Formula  Symmetry  Functional  Remark  Net moment [μB/formula unit]
As2 Cd1 Sr2  Cmc21, no. 36  r²SCAN  -  0.00
Cs1 F9 Ti3  C2/m, no. 12  r2SCAN+U  -  4.00
Ge1 Se2 Sr1  Pmc21, no. 26  r²SCAN  -  0.00
Ac1 O4 V1  I41/a, no. 88  r²SCAN  -  0.00
tetrairon nitride  Pm-3m, no. 221  GGA-PBE  -  9.96
Co1 Ni3 O4  R-3m, no. 166  r2SCAN+U  -  1.00
KFeSi2O6  P1  r2SCAN+U  -  0.00
Bi1 K2 O6 Ta1  Fm-3m, no. 225  HSE06  -  0.00
Co1 Ga1 Re2  F-43m, no. 216  LDA  another spin order may be lower  1.57
Li2BaGaAlO2N2  P2/m  LDA  -  0.00
O40 Sn15 Ti1 Zn8  Cm, no. 8  HSEsol  -  0.00
H1 Hf1 Tc1  P4/mmm, no. 123  r²SCAN  -  0.00
Cu2 Ge1 O4  Fddd, no. 70  rMS-RPBEl  -  0.00
Pt12CoNi2  I4/m  r²SCAN  another spin order may be lower  8.35
L12 CrNi3  Pm-3m  HSEsol  -  2.45
MnS2  P63/mmc  r2SCAN+D3(BJ)  doubtful: it relaxed to a cell whose proportions differ from the given one's by over 8%; another spin order may be lower  3.00